Simulation summary

Task: estimate the PBEsol, harmonic result for Na3VO4·3H2O in No. 146.
Answer: phonon zero-point energy (ZPE) with the PBEsol functional 147.4 meV/atom and PBEsol vibrational entropy S_vib at 298 K 272 J/(mol K)

Task: estimate the PBEsol, harmonic result for Mg2FeH6 in Fm-3m.
Answer: phonon zero-point energy (ZPE) with the PBEsol functional 154.9 meV/atom, PBEsol vibrational entropy S_vib at 298 K 90.9 J/(mol K) and harmonic lattice specific heat at 298 K computed with the PBEsol functional 104.4 J/(mol K)

Q: What does PBEsol, harmonic give for RbInSn2Se6 in No. 1 (element: Rb)?
A: The phonon zero-point energy (ZPE) with the PBEsol functional is 21.9 meV/atom, the PBEsol vibrational entropy S_vib at 298 K is 461 J/(mol K), the Rb-projected mean phonon frequency from PBEsol is 43 cm-1 and the Rb-sublattice mean force constant with the PBEsol functional is 10 N/m.